Calculated properties

With r2SCAN shifted to the HSE06 gap, we obtain for K₃AgMo₂O₈ (P3̄m1, No. 164) a direct absorption onset at α = 1 μm⁻¹ of 4.87 eV, a calculated optical absorption onset relative to E_g of 0.06 eV, a direct absorption onset at α = 10 μm⁻¹ of 4.92 eV, an α_dir(589 nm) of 0.00 per μm and an ideal solar cell efficiency for a 0.5 μm thick absorber with direct absorption only of 0.0 %.